First-principles data

Within DFT (r2SCAN), BaLa2ZnO5 (space group I4/mcm) is found to have a cohesion energy of 5.91 eV per atom.
Within r²SCAN+rVV10, disodium trititanate (space group P2₁/m, no. 11) is found to have a cohesion energy of 6.14 eV per atom.